{"compound": "quadruple perovskite NdCu₃Fe₄O₁₂", "system": "600 K", "method": "r2SCAN+U", "isotopically pure lattice thermal conductivity [W/(m K)]": 5.1, "isochoric heat capacity [MJ/(m³ K)]": 3.80, "heat capacity weighted anharmonic linewidth percent of frequency": 3.4, "cubic forces at classical thermal displacements percent of harmonic": 20}